Ba2Ac2Mn4O11 (Cmmm) by r2SCAN+U -> V_zz at the Ba nucleus 6.08 ×10²¹ V/m², η of the EFG at Ba 0.66, Ba NQCC (absolute value) 34.7 MHz, highest Ba NQR frequency 18.6 MHz, V_zz at the Ac nucleus -11.0 ×10²¹ V/m², η of the EFG at Ac 0.46
AuZn2Ga8 (C2/m) by DFT-r2SCAN -> V_zz at the Zn nucleus 5.18 ×10²¹ V/m², η of the EFG at Zn 0.54, Zn NQCC (absolute value) 15.3 MHz, highest Zn NQR frequency 4.36 MHz
Hf2Pt2Sn (P4/mbm) by DFT-r2SCAN -> V_zz at the Sn nucleus 4.05 ×10²¹ V/m², η of the EFG at Sn 0.00
Ti6RuTe2 (P-62m) by DFT-r2SCAN -> V_zz at the Ru nucleus 18.4 ×10²¹ V/m², η of the EFG at Ru 0.00, Ru NQCC (absolute value) 204 MHz, highest Ru NQR frequency 61.2 MHz, V_zz at the Te nucleus -5.82 ×10²¹ V/m², η of the EFG at Te 0.00
CsK2CrO4 (I-42m) by r2SCAN+U -> V_zz at the Cs nucleus -6.77 ×10²¹ V/m², η of the EFG at Cs 0.00, Cs NQCC (absolute value) 0.562 MHz, highest Cs NQR frequency 0.120 MHz, V_zz at the K nucleus 4.05 ×10²¹ V/m², η of the EFG at K 0.00
Cd(SO2)2(AsF6)2 (Fdd2) by DFT-r2SCAN -> V_zz at the S nucleus -17.2 ×10²¹ V/m², η of the EFG at S 0.59, S NQCC (absolute value) 28.8 MHz, highest S NQR frequency 15.2 MHz
Mg3ZrAg4 (P4/mmm) by DFT-r2SCAN -> V_zz at the Zr nucleus 2.21 ×10²¹ V/m², η of the EFG at Zr 0.00, Zr NQCC (absolute value) 9.40 MHz, highest Zr NQR frequency 2.82 MHz
CoWO3F2 (Cmcm) by r2SCAN+U -> V_zz at the Co nucleus 9.96 ×10²¹ V/m², η of the EFG at Co 0.14, Co NQCC (absolute value) 101 MHz, highest Co NQR frequency 21.6 MHz, V_zz at the W nucleus -18.6 ×10²¹ V/m², η of the EFG at W 0.83
Ba2ZnAsP (Pmmn) by r2SCAN+rVV10 -> V_zz at the Ba nucleus 2.23 ×10²¹ V/m², η of the EFG at Ba 0.76, Ba NQCC (absolute value) 12.7 MHz, highest Ba NQR frequency 6.95 MHz, V_zz at the Zn nucleus 12.5 ×10²¹ V/m², η of the EFG at Zn 0.10
CsNaThI6 (P-31c) by r2SCAN+rVV10 -> V_zz at the Cs nucleus 0.131 ×10²¹ V/m², η of the EFG at Cs 0.00, Cs NQCC (absolute value) 0.011 MHz, highest Cs NQR frequency 0.002 MHz, V_zz at the Na nucleus -0.041 ×10²¹ V/m², η of the EFG at Na 0.00
Ca3IrIn (Fmmm) by DFT-r2SCAN -> V_zz at the In nucleus -1.61 ×10²¹ V/m², η of the EFG at In 0.32, In NQCC (absolute value) 30.0 MHz, highest In NQR frequency 4.96 MHz
Ta3Ru4Zn (Pmmm) by DFT-r2SCAN -> V_zz at the Zn nucleus -1.68 ×10²¹ V/m², η of the EFG at Zn 0.70, Zn NQCC (absolute value) 4.96 MHz, highest Zn NQR frequency 1.38 MHz
Co2O3 (Pbcn) by r2SCAN+U -> V_zz at the Co nucleus -1.95 ×10²¹ V/m², η of the EFG at Co 0.53, Co NQCC (absolute value) 19.8 MHz, highest Co NQR frequency 4.11 MHz
Tl2SrBe2F8 (C2) by r2SCAN+rVV10 -> V_zz at the Tl nucleus -4.33 ×10²¹ V/m², η of the EFG at Tl 0.90, V_zz at the Sr nucleus -6.99 ×10²¹ V/m², η of the EFG at Sr 0.50, Sr NQCC (absolute value) 51.5 MHz, highest Sr NQR frequency 8.41 MHz
Sr4CaAg2 (P21/m) by DFT-r2SCAN -> V_zz at the Ca nucleus -0.81 ×10²¹ V/m², η of the EFG at Ca 0.60, Ca NQCC (absolute value) 0.802 MHz, highest Ca NQR frequency 0.165 MHz
La2PTe (R-3m) by r2SCAN+rVV10 -> V_zz at the Te nucleus 1.46 ×10²¹ V/m², η of the EFG at Te 0.00